Calculated properties

Task: estimate the a dielectric-dependent hybrid + SOC result for the K₀.₅Na₀.₅SbO₃–NaTa₀.₅Sb₀.₅O₃ heterointerface, coherently strained to (001)-oriented SrTiO₃ (remark: this method failed a lab check: barrier for electrons).
Answer: ΔE_c (second layer relative to the first layer) 2.790 eV

Q: What does HSE06 + SOC give for In0.375Ga0.625As/In0.4375Al0.5625As on In0.375Ga0.625As(001)?
A: The ΔE_c (second layer relative to the first layer) is 0.569 eV, the ΔE_v (first layer relative to the second layer) is 0.296 eV, the calculated bandgap of the first layer is 0.743 eV and the calculated bandgap of the second layer is 1.61 eV.